Computed values

With r²SCAN+rVV10, we obtain for CdI (space group R3m, #160) a magnetic moment of 0.00 μB per formula unit. With r²SCAN, we obtain for MnVS3 (space group P2_1/m, #11) a magnetic moment of 0.00 μB per formula unit. Calculations on Ba2BiInSe5 (space group Pnma, #62) with r²SCAN+rVV10 yield a magnetic moment of 0.00 μB per formula unit. With r²SCAN+rVV10, we obtain for LiCaMgInTe4 (space group I-4, #82) a magnetic moment of 0.00 μB per formula unit. With r²SCAN+rVV10, we obtain for LiBe2F5 (space group P2_1, #4) a magnetic moment of 0.00 μB per formula unit. Calculations on Sc6Mg5In (space group Cmmm) with r²SCAN yield a magnetic moment of 0.00 μB per formula unit. Calculations on Sc5Ge4 (space group P41212) with r²SCAN yield a magnetic moment of 0.00 μB per formula unit. Calculations on NiAl2S4 (space group P-3m1, #164) with r²SCAN+U+rVV10 (remark: the magnetic order is undecided) yield a magnetic moment of 2.00 μB per formula unit. Calculations on Gd2(CN2)NBr (space group Cmmm) with r²SCAN yield a magnetic moment of 0.00 μB per formula unit. Calculations on L12 CrPt3 (space group Pm-3m) with GGA-PBEsol yield a magnetic moment of 2.67 μB per formula unit. With GGA-PBEsol, we obtain for LiNi2 (space group Imma, #74) (remark: another spin order may be lower) a magnetic moment of 0.79 μB per formula unit. With r²SCAN, we obtain for KTlSe (space group P4/nmm, #129) a magnetic moment of 0.00 μB per formula unit. Calculations on PaTe5 (space group Cmcm, #63) with rev-vdW-DF2 yield a magnetic moment of 0.00 μB per formula unit. Calculations on strontium acetylide (space group Pa-3, #205) with r²SCAN yield a magnetic moment of 0.00 μB per formula unit. Calculations on Mg2ZrSe4 (space group Cmmm) with r²SCAN yield a magnetic moment of 0.00 μB per formula unit. Calculations on Fe2Cr3O12 (space group Pbcn, #60) with r²SCAN+U+rVV10 yield a magnetic moment of 0.00 μB per formula unit. With r²SCAN, we obtain for CaCu4Sn2 (space group I4/mcm, #140) a magnetic moment of 0.00 μB per formula unit. With revPBE, we obtain for ferrous aluminate spinel (remark: in its own antiferromagnetic order) a magnetic moment of 0.00 μB per formula unit. With r²SCAN, we obtain for A15 Nb3Ir a magnetic moment of 0.00 μB per formula unit. Calculations on Y2Ni9In (space group Cmmm, #65) with r²SCAN yield a magnetic moment of 1.96 μB per formula unit. With r²SCAN, we obtain for rock-salt zirconium(III) nitride a magnetic moment of 0.00 μB per formula unit. With r²SCAN, we obtain for Ti4AuIn3 (space group P4/mmm, #123) a magnetic moment of 0.00 μB per formula unit. With GGA-PBEsol, we obtain for Sr4PtO6 (space group R-3c, #167) a magnetic moment of 0.00 μB per formula unit. Calculations on Ce2Co3Ge5 (space group Ibam) with r²SCAN yield a magnetic moment of 0.1 μB per formula unit. With r²SCAN, we obtain for CoRu2B2 (space group P4/mbm, #127) a magnetic moment of 0.00 μB per formula unit. With r²SCAN, we obtain for Pt3Sn7Bi2 (space group P3m1, #156) a magnetic moment of 0.00 μB per formula unit. With GGA-PBEsol, we obtain for antifluorite diiridium phosphide a magnetic moment of 0.00 μB per formula unit. Calculations on Mn2Al5Ga (space group Pbam) with HSE (remark: not the ground state) yield a magnetic moment of 0.00 μB per formula unit. With r²SCAN, we obtain for Ca2Fe12P7 (space group P-6, #174) (remark: the magnetic order is undecided) a magnetic moment of 3.59 μB per formula unit. With r²SCAN, we obtain for KMn3TaO9 (space group Pmn21) (remark: another spin order may be lower) a magnetic moment of 9.00 μB per formula unit. Calculations on LaCuF5 (space group C2/c, #15) with r²SCAN yield a magnetic moment of 0.00 μB per formula unit. Calculations on double perovskite Sr2IrCuO6 with PBEsol+SOC (remark: not the ground state) yield a magnetic moment of 0.00 μB per formula unit.